Formula & Symmetry & System & Method & High-frequency dielectric constant with the band gap corrected to the HSE06 value & Static dielectric constant with the band gap corrected to the HSE06 value \\
\hline
ilmenite-type MgTiO$_3$ & - & - & PBEsol, with the gap widened to HSE06's & 4.1 & 19.2 \\
TlAlO$_2$ & R32, #155 & carriers: electrons & PBEsol, with the gap widened to HSE06's & 4.9 & 32.8 \\